Calculations on tetragonal PdCoZr$_6$ (I4/mmm) with r²SCAN yield a net magnetization of 0.10 μB per atom.

With r²SCAN, we obtain for the Si(111)–CoSi$_2$ interface, with S segregation a γ$_{int}$ of 0.59 J/m².

Calculations on AgBi2PtO6 (R3) with r²SCAN yield an Ag 4d PDOS per atom integrated over occupied states of 9.8, an E$_F$-referenced center of mass of the occupied Ag 4d partial DOS of -2.53 eV, a Bi 6s PDOS per atom integrated over occupied states of 1.7, an E$_F$-referenced center of mass of the occupied Bi 6s partial DOS of -9.24 eV, a Bi 6p PDOS per atom integrated over occupied states of 1.3 and an E$_F$-referenced center of mass of the occupied Bi 6p partial DOS of -4.75 eV.

Calculations on CuCdGaS3 (C2221) with HSE06 (remark: without LO-TO splitting) yield a highest Γ-point phonon frequency of 355 cm^-1.

With HSE06, we obtain for Li3Sr2MoO6 (C2/m) a computed lowest direct bandgap of 1.87 eV.

Calculations on Ti2HfVGe2 (P-4m2) with PBEsol+DMFT yield a largest local d moment surviving at long times in the paramagnet of 0.491 μ_B, a largest instantaneous d-electron local moment of 1.938 μ_B and an effective mass enhancement of 1.317.

Calculations on LaScGeN2O2 (P3m1) with RPA@r2SCAN yield an enthalpy of formation of -1.73 eV atom⁻¹.

Calculations on Mg2(SeO3)F2 (Pnma) (at 300 K) with r²SCAN yield a phonon frequency below which 50% of the heat is carried of 72 cm^-1 and a phonon frequency below which 90% of the heat is carried of 225 cm^-1.

With r²SCAN, we obtain for the Mo 3d photoelectron line of orthorhombic MoNb$_5$ (Cmmm) (reference: molybdenum, in space group 229) a binding energy relative to the Fermi level of 226.94 eV, a core-level shift (CLS) of -0.96 eV, an initial-state term of the binding energy shift ΔE$_B$ of -0.89 eV and a final-state contribution to the core-level shift of -0.07 eV.

Calculations on valence-band holes in monoclinic In$_2$Ag$_2$SeS$_3$ (C2) with r2SCAN + SOC (remark: The undoped crystal's own electrons and holes change the coefficient by 10 μV/K or more up to 10¹⁹ per cm³ at 900 K, and the second set's often at heavier doping and lower temperature too. Those values hang on the gap, and on giving electrons and holes the same relaxation time. r2SCAN usually makes a gap too narrow. HSE06 gives these bands a gap of 1.36 eV) yield a 900 K Seebeck coefficient when doped to 1e+18 carriers per cubic centimeter of 131 μV K⁻¹, a 900 K Seebeck coefficient when doped to 1e+19 carriers per cubic centimeter of 507 μV K⁻¹, a 900 K Seebeck coefficient when doped to 1e+20 carriers per cubic centimeter of 328 μV K⁻¹ and a 900 K Seebeck coefficient when doped to 1e+21 carriers per cubic centimeter of 162 μV K⁻¹.

With PBEsol, we obtain for tetragonal Co$_3$Lu$_5$ (P4/ncc) a density of 11.22 g cm⁻³ and a density of states at the Fermi energy of 0.68 per eV per atom.

With PET-OMat-S (machine-learned potential), we obtain for MoCoAl5 (P4/mmm) a frequency of the lowest Γ-point optical mode (negative values denote imaginary frequencies) of 166.7 cm^-1.